Crystal	Space group	Functional	Unit cell volume (12 atoms) [Å³]	Volume per atom [Å³]
orthorhombic dicalcium plumbide	No. 62	PBE	396.6	33.05